Computed values

With a photodiode's simulation (drift-diffusion, with HSE06's gap and AMSET on r2SCAN's bands), we obtain for CsGaSb2 (Pna21) (wavelength: 670, thickness: 2000, diameter: 20, bias: 3, gap: HSE06, bands: semilocal) a quantum efficiency under 670 nm illumination of 0.00 % and a bandwidth × quantum efficiency of 0.00 GHz.